Ba2MgGe2O7 (space group P-421m), Sb on Ge's site | HSE06 hybrid DFT | transition level above valence band (+1/0) 3.52 eV | transition level below conduction band (+1/0) 2.00 eV | transition level above valence band (0/-1) 3.97 eV | transition level below conduction band (0/-1) 1.55 eV
Au3 In1 Pd4 (space group I4/mmm) | r2SCAN meta-GGA | states at Fermi level with spin-orbit coupling 0.18 per eV per atom
cubic scandium dodecaboride | r2SCAN meta-GGA | bulk modulus 224 GPa
Fe3 N2 (space group R3̄c) | r2SCAN meta-GGA | elastic constant C33 375.1 GPa | elastic constant C44 85.57 GPa | Poisson's ratio (Hill average) 0.424 | longitudinal speed of sound in a polycrystal 7.124 km/s | transverse speed of sound in a polycrystal 2.581 km/s | elastic Debye temperature 427.8 K